Computed values

Task: estimate the WC result for GePbC (P3m1).
Answer: cell volume V 118.1 Å³, number of atoms in the cell 6 and volume per atom 19.69 Å³

Q: What does LDA give for zinc-blende MgSe (F-43m)?
A: The cell volume V is 202.2 Å³, the number of atoms in the cell is 8 and the volume per atom is 25.28 Å³.

Q: What does r2SCAN+rVV10 give for C10H7Br3N2O (P-1, triclinic)?
A: The cell volume V is 563.0 Å³, the number of formula units Z is 2 and the volume per atom is 12.24 Å³.

Task: estimate the MACE-MPA-0 (machine-learned potential) result for Zr2GeSiO8 (C2, monoclinic).
Answer: cell volume V 595.6 Å³ and number of formula units Z 2

Task: estimate the vdW-DF-cx result for W2N3 (P63/mmc).
Answer: cell volume V 111.6 Å³ and number of formula units Z 2

Q: What does r2SCAN+rVV10 give for AuYSrSe3 (C2/m, monoclinic)?
A: The cell volume V (24 atoms) is 613.7 Å³.

Q: What does PET-OMat-S+D3(BJ) (machine-learned potential) give for TaInC2 (P63mc, hexagonal)?
A: The cell volume V is 122.2 Å³ and the number of atoms in the cell is 8.

Q: What does r2SCAN give for AgPd3Sr2 (R-3m, rhombohedral)?
A: The cell volume V (hexagonal axes) is 377.6 Å³, the number of formula units Z is 3 and the volume per atom is 20.98 Å³.

Task: estimate the r2SCAN result for SnPtPrLi (P63mc, hexagonal).
Answer: cell volume V (Z = 2) 173.8 Å³

Task: estimate the MS-B86bl result for SiGe (P3m1, trigonal).
Answer: cell volume V 214.5 Å³ and number of formula units Z 5

Q: What does PBE+D3 give for Cd6Yb (I23, cubic)?
A: The cell volume V is 3726 Å³ and the number of atoms in the cell is 168.

Task: estimate the r2SCAN result for Mo2WTa2 (I4mm, tetragonal).
Answer: cell volume V (Z = 2) 164.8 Å³ and volume per atom 16.48 Å³

Task: estimate the r2SCAN result for body-centered cubic Au.
Answer: cell volume V (2 atoms) 35.31 Å³ and volume per atom 17.66 Å³

Q: What does PBE give for TiLaNO2 (Pmma, orthorhombic)?
A: The cell volume V is 124.6 Å³, the number of formula units Z is 2 and the volume per atom is 12.46 Å³.

Q: What does r2SCAN give for Mn2S3O12 (R-3, rhombohedral)?
A: The cell volume V (hexagonal axes, 102 atoms) is 1300 Å³.

Task: estimate the BLYP result for rutile SnO2 (P42/mnm).
Answer: cell volume V 81.00 Å³ and number of formula units Z 2

Task: estimate the PBEsol result for Pd2LaMg (P4/mmm, tetragonal).
Answer: cell volume V 78.47 Å³, number of atoms in the cell 4 and volume per atom 19.62 Å³

Q: What does PBEsol give for V2TiHfN4 (Pmm2, orthorhombic)?
A: The cell volume V is 75.94 Å³ and the number of atoms in the cell is 8.

Task: estimate the PBE result for GeSc2Se2Te2 (I-4m2, tetragonal).
Answer: cell volume V (Z = 2) 370.5 Å³

Q: What does PBEsol give for MgLi2C2O6 (P-1, triclinic)?
A: The cell volume V is 100.0 Å³ and the number of formula units Z is 1.

Task: estimate the r2SCAN result for SnSrNa2I6 (P21/m, monoclinic).
Answer: cell volume V 990.8 Å³ and number of formula units Z 2

Task: estimate the LDA result for Al4PAs2Sb (Amm2).
Answer: cell volume V 371.1 Å³, number of formula units Z 2 and volume per atom 23.20 Å³

Task: estimate the r2SCAN result for GaRuBa2O6 (Fm-3m, cubic) (remark: not the ground state).
Answer: cell volume V (Z = 4) 509.0 Å³ and volume per atom 12.72 Å³

Q: What does r2SCAN give for TiHfMg2N4 (R-3m, rhombohedral)?
A: The cell volume V (hexagonal axes) is 252.2 Å³, the number of atoms in the cell is 24 and the volume per atom is 10.51 Å³.

Task: estimate the MACE-MPA-0 (machine-learned potential) result for Ni3Pt2Fe2 (I4/mmm, tetragonal).
Answer: cell volume V 179.6 Å³ and number of formula units Z 2

Task: estimate the PET-OMAD-S (machine-learned potential) result for CsAg2I3 (Cmcm).
Answer: cell volume V (24 atoms) 932.2 Å³

Q: What does PET-MAD-S 1.6 (machine-learned potential) give for GaMg2Ag2Y2 (Cm, monoclinic)?
A: The cell volume V is 307.5 Å³ and the number of atoms in the cell is 14.

Q: What does r2SCAN give for TiZr3Pb4O12 (Cm, monoclinic)?
A: The cell volume V (40 atoms) is 570.0 Å³ and the volume per atom is 14.25 Å³.

Q: What does r2SCAN give for Cu5PtCo3 (Fmm2, orthorhombic)?
A: The cell volume V is 426.5 Å³ and the number of atoms in the cell is 36.

Q: What does r2SCAN+rVV10 give for BiSiTe3 (R-3, rhombohedral)?
A: The cell volume V (hexagonal axes) is 1009 Å³, the number of atoms in the cell is 30 and the volume per atom is 33.62 Å³.

Task: estimate the SCAN result for PbTe (P63/mmc, hexagonal).
Answer: cell volume V 138.6 Å³, number of formula units Z 2 and volume per atom 34.65 Å³

Q: What does r2SCAN give for LaRhNiP2 (I-4m2)?
A: The cell volume V (10 atoms) is 161.9 Å³.